Compound  Space group  Theory  Result
Fe2Sb3Te  Pm  r2SCAN  absolute value of the spin moment μS at the Fe site (SOC included) 1.67 μ_B
PaH2Cl2  R-3m  r²SCAN+rVV10  absolute value of the spin moment μS at the Pa site (SOC included) 0.65 μ_B; total spin moment M_spin with spin–orbit coupling (SOC) 0.98 μB per formula unit
CoRhIr4  Pmmn  r2SCAN  absolute value of the spin moment μS at the Co site (SOC included) 1.92 μ_B
PbYb2Se4  Pnma  r²SCAN+rVV10  absolute value of the spin moment μS at the Yb site (SOC included) 0.57 μ_B
BaLaCuCmO5  Cmmm  r²SCAN+U  absolute value of the spin moment μS at the Cu site (SOC included) 0.61 μ_B; Cm spin moment magnitude (with SOC) 6.15 μ_B
WMoF6  R-3  r²SCAN+U  absolute value of the spin moment μS at the W site (SOC included) 1.49 μ_B; absolute value of the spin moment μS at the Mo site (SOC included) 1.74 μ_B
strontium gadolinium tantalate  C2/m  r2SCAN  absolute value of the spin moment μS at the Gd site (SOC included) 6.81 μ_B; total spin moment M_spin with spin–orbit coupling (SOC) 6.97 μB per formula unit
Hf3NbMn4  Pmmm  r2SCAN  absolute value of the spin moment μS at the Hf site (SOC included) 0.31 μ_B; absolute value of the spin moment μS at the Nb site (SOC included) 1.04 μ_B; total spin moment M_spin with spin–orbit coupling (SOC) 6.04 μB per formula unit
PuHI  P4/nmm  r²SCAN+rVV10  absolute value of the spin moment μS at the Pu site (SOC included) 4.63 μ_B; total spin moment M_spin with spin–orbit coupling (SOC) 5.88 μB per formula unit
VNi3Pt  Cm  r2SCAN  absolute value of the spin moment μS at the V site (SOC included) 0.20 μ_B; absolute value of the spin moment μS at the Ni site (SOC included) 0.41 μ_B; total spin moment M_spin with spin–orbit coupling (SOC) 1.00 μB per formula unit
FeRuIr2  I4/mmm  r2SCAN  absolute value of the spin moment μS at the Fe site (SOC included) 3.08 μ_B
NaTl2VBr6  R-3  r²SCAN+U+rVV10  absolute value of the spin moment μS at the V site (SOC included) 1.84 μ_B; total spin moment M_spin with spin–orbit coupling (SOC) 2.00 μB per formula unit
Ac5NpN6  C2/m  r2SCAN  absolute value of the spin moment μS at the Np site (SOC included) 2.08 μ_B; total spin moment M_spin with spin–orbit coupling (SOC) 2.85 μB per formula unit
ScCm2TaO7  Imma  r2SCAN  Cm spin moment magnitude (with SOC) 6.15 μ_B
Rb4CdNp3O12  Im-3m  r²SCAN+U  absolute value of the spin moment μS at the Np site (SOC included) 0.93 μ_B
FeCo2Pt9  P4/mmm  r2SCAN  absolute value of the spin moment μS at the Fe site (SOC included) 3.54 μ_B; absolute value of the spin moment μS at the Co site (SOC included) 2.28 μ_B; absolute value of the spin moment μS at the Pt site (SOC included) 0.33 μ_B; total spin moment M_spin with spin–orbit coupling (SOC) 10.69 μB per formula unit